First-principles data

[r2SCAN] RhGa₂Al₆ (P-62m, hexagonal): DOS at the Fermi level = 0.23 per eV per atom
[r²SCAN+rVV10] In₅I₆ (C2/m, monoclinic): DOS at the Fermi level = 0.34 per eV per atom
[r2SCAN] La₂Fe₃IrGe₄ (P-4m2, tetragonal): DOS at the Fermi level = 0.39 per eV per atom
[r2SCAN] TiTa₅Nb₄ (C2/m, monoclinic): DOS at the Fermi level = 1.42 per eV per atom